First-principles data

| Compound | Symmetry | System | Theory | Result |
|---|---|---|---|---|
| YAuO3 | P21/m | - | r2SCAN meta-GGA | max. phonon frequency 710 1/cm; highest LO phonon frequency at Γ 710 1/cm; arithmetic mean of the phonon frequencies 338 1/cm; Debye temperature from the mean phonon frequency 649 K; largest frequency gap in the phonon band structure 0 1/cm; zero-point vibrational energy (ZPVE) 62.9 meV/atom |
| CaZrF6 | C2/m | - | mBEEF | calculated VBM–CBM gap 7.67 eV |
| AgBSe₂ | P-1, triclinic | - | r2SCAN+rVV10 | EFG V_zz (Ag) 11.8 ×10²¹ V/m²; asymmetry parameter η of the Ag EFG tensor 0.16; EFG V_zz (B) 2.23 ×10²¹ V/m²; asymmetry parameter η of the B EFG tensor 0.33; magnitude of C_Q(B) 2.19 MHz; maximum boron nuclear quadrupole resonance (NQR) frequency 1.11 MHz |
| RbGdP2S6 | P-1 | - | r2SCAN+rVV10 | EFG V_zz (Rb) 1.86 ×10²¹ V/m²; asymmetry parameter η of the Rb EFG tensor 0.86; magnitude of C_Q(Rb) 6.02 MHz; maximum rubidium nuclear quadrupole resonance (NQR) frequency 3.36 MHz; EFG V_zz (Gd) 9.36 ×10²¹ V/m²; asymmetry parameter η of the Gd EFG tensor 0.51 |
| CaLu₂O₄ | Pnma, orthorhombic | temperature: 300, grain: 20 | Boltzmann equation in PET-MAD, on a structure that the potential relaxed and DFT didn't | ratio of coherences' conductivity κ_C to total lattice thermal conductivity at 300 K (Boltzmann equation, machine-learned force field) 15.00 %; relative weight of the four-phonon channel in the scattering of phonons that carry heat, from MLIP-based Boltzmann transport at 300 K 11.0 %; Λ_50 at 300 K (phonon BTE, MLIP) 10.4 nm; lattice contribution to the a-axis thermal conductivity at 300 K (MLFF + BTE) 1.73 W/(m K); κ_lat along the b axis at 300 K from the phonon Boltzmann equation with a machine-learned potential 5.51 W/(m K); κ_L along c at 300 K (MLIP-BTE) 2.02 W/(m K) |
| Y₂InC | P6₃/mmc, hexagonal | - | r2SCAN meta-GGA | distance between the nearest yttrium and carbon atoms 2.49 Å; distance between the nearest yttrium and indium atoms 3.42 Å |
| La₄GeTe₃ | Cmmm, orthorhombic | - | Ziman's formula (on r2SCAN's electron-phonon coupling, with PBEsol's spin-orbit correction) | r2SCAN phonon-limited temperature coefficient of resistivity α at 300 K with any correction for spin-orbit coupling 0.347 % per K |
| TaF5 | C2/c | - | r2SCAN with spin–orbit coupling | magnitude of the valence-band spin splitting 0.00 meV; valence-band linear Rashba/Dresselhaus spin-splitting coefficient 0.00 eV Å; magnitude of the conduction-band spin splitting 0.00 meV; conduction-band spin-splitting coefficient α 0.00 eV Å |
| LiTaO3 | P213 | electrons | HSE06 with spin–orbit coupling | maximum PF/τ at 300 K 17 ×10¹⁰ W/(m K² s); maximum PF/τ at 600 K 38 ×10¹⁰ W/(m K² s); maximum PF/τ at 900 K 49 ×10¹⁰ W/(m K² s) |
| Ti₂TaCo | P4/mmm, tetragonal | - | r2SCAN+rVV10 | calculated VBM–CBM gap 0.00 eV |
| Ge₅MgSe₄Te₂ | Pmm2, orthorhombic | - | DFT-LDA | V/N 23.2 A^3/atom |
| CaCu4Ga | P-6m2 | - | r2SCAN meta-GGA | mean Bader atomic volume of calcium 13.4 Å3; mean Bader atomic volume of copper 15.5 Å3; mean Bader atomic volume of gallium 16.4 Å3 |
| AgRhF₅ | C2/c, monoclinic | - | r2SCAN meta-GGA | Pugh's ductility index (B/G) 2.76; speed of longitudinal sound waves 3.11 km s⁻¹; transverse elastic wave velocity v_t 1.54 km s⁻¹; Debye velocity 1.73 km s⁻¹; Debye temperature 214 K; minimum lattice contribution to the thermal conductivity 0.59 W/(m K) |
| Fr₂RbBiCl₆ | P2₁/c, monoclinic | - | r2SCAN+rVV10 | ΔH_f -1.92 eV/atom |
| GaSe₂ | P-1, triclinic | - | r2SCAN+rVV10 | C44 17.1 GPa; C55 7.8 GPa; C66 18.6 GPa; C14 -3.3 GPa; C15 0.3 GPa; C16 0.3 GPa |
| ScHfCuZn | P4mm, tetragonal | - | DFT (PBEsol) | bulk resistivity × MFP, basal plane 15.44 10⁻¹⁶ Ω m²; ρλ along the c-axis 9.433 10⁻¹⁶ Ω m²; Poisson's ratio from the Hill-averaged bulk and shear moduli 0.343; speed of sound (longitudinal, polycrystalline) 4.271 km s⁻¹; v_t (polycrystal) 2.090 km s⁻¹; Debye temperature from elastic constants 271.6 K |